Task: estimate the r2SCAN with HSE06 band edges result for oxygen at the sulfur position (O_S) in HP2-silicon(IV) sulfide (4e (0.41, 0.14, 0.58), under optimal growth conditions for forming this defect).
Answer: E_f(q = 0, EF = E_VBM) 0.53 eV

Task: estimate the r2SCAN+rVV10 with HSE06 band edges result for a phosphorus vacancy defect (Vac_P) in CdInPSe (space group R3m) (under the most favorable growth conditions for the defect) (remark: further charges may be stable).
Answer: E_f(q = +3, EF = E_VBM) 0.62 eV, E_f(q = +2, EF = E_VBM) 1.20 eV, E_f(q = +1, EF = E_VBM) 1.25 eV, E_f(q = 0, EF = E_VBM) 2.17 eV, E_f(q = -1, EF = E_VBM) 3.08 eV and E_f(q = -2, EF = E_VBM) 4.99 eV